Calculated properties

- triclinic Li2Cd3SiTe6(112) [P1]: r²SCAN surface formation energy 0.23 J/m2